r²SCAN+U+rVV10 gives K3Na3VI8 (space group R-3m) a unit cell volume (hexagonal axes) of 1737 Å³, a number of atoms in the cell of 45 and a volume per atom of 38.59 Å³. PBE gives CuZr (space group Cm) a unit cell volume of 281.3 Å³ and a number of atoms in the cell of 16. r²SCAN+SOC gives Ta3Nb5AlGaGe2 (space group P1) a unit cell volume (12 atoms) of 203.6 Å³. PBEsol predicts that 2H-GaSb has a unit cell volume of 114.0 Å³ and a number of formula units Z of 2.